Formula, Space group, Theory, Result
Mg3Al, #139, r²SCAN, g(E_F) 0.38 per eV per atom
pseudowollastonite-type SrGeO3, C2/c, r²SCAN, frequency of the most intense Raman mode 807 1/cm; area fraction of the most intense Raman line in per cent 32; scattering efficiency of the strongest Raman-active phonon 95 ×10⁻⁹ per cm per sr; Raman scattering efficiency dS/dΩ summed over all modes 300 ×10⁻⁹ per cm per sr; orientationally averaged clamped-ion permittivity 2.88
ScTaFeCo, #99, r²SCAN, absolute local spin moment on Sc including SOC 0.24 μ_B; absolute local spin moment on Fe including SOC 1.41 μ_B; absolute local spin moment on Co including SOC 1.37 μ_B
RbCdPuBr6, #163, r2SCAN+rVV10, absolute local spin moment on Pu including SOC 4.64 μ_B; total spin magnetic moment with spin-orbit coupling 4.86 μB per formula unit
Pt2Bi5, #15, r2SCAN+rVV10, density of states at the Fermi energy including spin-orbit interaction 0.44 per eV per atom
SrPtZn2, #166, r²SCAN, ε_2 at 0.5 eV excluding the intraband (Drude) term 31; ε_2 at 0.75 eV excluding the intraband (Drude) term 31; ε_2 at 1 eV excluding the intraband (Drude) term 27; ε_2 at 1.25 eV excluding the intraband (Drude) term 20; ε_2 at 1.5 eV excluding the intraband (Drude) term 13; ε_2 at 2 eV excluding the intraband (Drude) term 9.9
Pu4BiAs3, #221, r²SCAN, volume per atom 28 A^3/atom
In4Ge, #12, r²SCAN, number of 5s electrons per indium atom in filled states 1.3; occupied In 5s band center relative to the Fermi level -4.70 eV; number of 5p electrons per indium atom in filled states 1.7; occupied In 5p band center relative to the Fermi level -3.66 eV; number of 4s electrons per germanium atom in filled states 1.7; occupied Ge 4s band center relative to the Fermi level -7.46 eV